Within r2SCAN, MgZrCo2 (space group P4/mmm) is found to have a magnetic moment per formula unit of 0.00 μB.
Within r2SCANh, Gd2MgHfO6 (space group P21/c) is found to have a net moment of 0.00 μB per formula unit.
Within r2SCAN, LiBaIn2P3 (space group P63/mmc) is found to have a magnetic moment of 0.00 μB/formula unit.
Ni1 O1 (space group No. 166) was studied in HSE03, where its total magnetic moment equals 0.00 μB/formula unit.
Within PBEsol, Mg1 Pt3 Sn5 (space group No. 44) is found to have a net moment per formula unit of 0.00 μB.
O4 Rh1 V1 (space group No. 113) was studied in r2SCAN, where its total spin moment equals 0.00 μB/formula unit.
Au7 Ni1 (space group No. 225) was studied in r2SCAN, where its magnetic moment equals 0.00 μB per formula unit.
Ba1 Mg2 O8 V2 (space group No. 148) was studied in r2SCAN+rVV10, where its net magnetic moment equals 0.00 μB per formula unit.
Ba1 S2 Sn1 (space group No. 14) was studied in r2SCAN, where its magnetic moment per formula unit equals 0.00 μB.
Within PBE, S8 Ta1 Ti2 V1 (space group No. 35) (remark: another spin order may be lower) is found to have a total magnetic moment per formula unit of 1.40 μB.
Br2 Cl1 W1 (space group No. 70) was studied in r2SCAN+U, where its total spin moment equals 0.00 μB/formula unit.
PbMo6S8 Chevrel phase was studied in r2SCAN (remark: the magnetic order is undecided), where its total magnetic moment per formula unit equals 1.61 μB.
Within r2SCAN+rVV10, O3 Sb2 (space group No. 137) is found to have a magnetic moment of 0.00 μB/formula unit.
Within PBEsol, Ga3 Gd1 O6 (space group No. 8) (remark: another spin order may be lower) is found to have a total spin moment per formula unit of 7.0 μB.
Within r2SCAN+U, Cl3 Cu1 F1 Tl2 (space group No. 71) is found to have a total spin moment of 0.00 μB/formula unit.
Within HSE06, Ba3 Fe1 O5 (space group No. 62) is found to have a magnetic moment of 0.00 μB/formula unit.
Ga1 N4 P1 Zn2 (space group No. 6) was studied in r2SCAN, where its magnetic moment equals 0.00 μB/formula unit.
F4 K1 Mn1 Na1 (space group No. 38) was studied in LDA, where its magnetic moment equals 0.00 μB per formula unit.
Be4 Cu3 Ni1 (space group No. 139) was studied in r2SCAN, where its total spin moment equals 0.00 μB/formula unit.
Within r2SCAN, Nb15VMn15Si (space group R3m) is found to have a net magnetic moment per formula unit of 0.00 μB.
Within PBE, Li2 Rh1 Si3 (space group No. 194) is found to have a magnetic moment per formula unit of 0.00 μB.
Ba2NiOsO6 (space group P63mc) was studied in r2SCAN, where its magnetic moment equals 4.0 μB per formula unit.
Within r2SCAN, VRh3 (space group Pm-3m) is found to have a net magnetic moment of 0.00 μB per formula unit.
Ba1 Dy2 O12 Pb3 Ta2 (space group No. 4) was studied in r2SCAN (remark: 4f moments left out), where its net moment per formula unit equals 0.00 μB.